crystal  symmetry  system  theory  remark  result
GeI₂  R-3m  Hᵢ  r²SCAN+rVV10, against HSE06's band edges  -  deepest defect transition level, from the nearer of the VBM and CBM 1.05 eV; donor ionisation energy (E_C − E_D) 1.54 eV; interstitial hydrogen acceptor energy E_A − E_V 1.05 eV
Ba₂InSmTe₅  Cmc2₁  Hᵢ  r²SCAN+rVV10, against HSE06's band edges  4f levels left out  deepest defect transition level, from the nearer of the VBM and CBM 0.45 eV; donor ionisation energy (E_C − E_D) 0.45 eV; acceptor energy level E_A measured from the top of the valence band 0.91 eV